Computed values

At the PET-MAD-S 1.6 (machine-learned potential) level, ordered Sc0.5Al0.5N [P3m1] shows a volume of the unit cell (8 atoms) of 98.80 Å³.
At the MS0 level, NaAgS [P-6m2] shows a volume of the unit cell of 63.55 Å³ and a number of formula units Z of 1.
According to MACE-MPA-0 (machine-learned potential), K2Sb2TiS6 [P-3] has a volume of the unit cell of 293.7 Å³ and a number of atoms in the cell of 11.
According to r²SCAN, Y2Pd4P3 [I-4m2] has a volume of the unit cell (18 atoms) of 316.6 Å³.
According to SevenNet-l3i5 (machine-learned potential), Ag2Au7 [P-31m] has a volume of the unit cell (Z = 1) of 162.8 Å³ and a volume per atom of 18.09 Å³.
According to r²SCAN, ordered K1.5Li1.5Bi [P-6m2] has a volume of the unit cell of 274.6 Å³, a number of atoms in the cell of 8 and a volume per atom of 34.33 Å³.
According to HSE, Hg4CdS2Se3 [Imm2] has a volume of the unit cell of 558.4 Å³, a number of formula units Z of 2 and a volume per atom of 27.92 Å³.
At the GGA-PBEsol level, Al3GaPSb3 [R3m] shows a volume of the unit cell (hexagonal axes, 24 atoms) of 644.9 Å³ and a volume per atom of 26.87 Å³.
According to MACE-MPA-0 (machine-learned potential), PtIr6Fe [P4/mmm] has a volume of the unit cell of 114.7 Å³ and a number of atoms in the cell of 8.
According to GFN1-xTB (tight binding), GeC7 [P-6m2] has a volume of the unit cell (Z = 1) of 91.44 Å³ and a volume per atom of 11.43 Å³.
At the r²SCAN level, Al4PAsSb2 [Pmm2] shows a volume of the unit cell of 202.7 Å³ and a number of formula units Z of 1.
At the GGA-PBE level, Mo3Nb2Ti2Hf2 [I4/mmm] shows a volume of the unit cell of 322.0 Å³, a number of atoms in the cell of 18 and a volume per atom of 17.89 Å³.
According to r²SCAN, Sc2BO [Cmcm] has a volume of the unit cell (Z = 4) of 193.6 Å³.
At the GGA-PBE level, Ca2GeO4 [Pbam] shows a volume of the unit cell (Z = 2) of 171.3 Å³ and a volume per atom of 12.24 Å³.
According to HSE, pyrite-type silicon diarsenide has a volume of the unit cell (12 atoms) of 218.3 Å³ and a volume per atom of 18.19 Å³.
At the r2SCAN+rVV10 level, YTlCs2Br6 [P21/c] shows a volume of the unit cell (20 atoms) of 783.8 Å³ and a volume per atom of 39.19 Å³.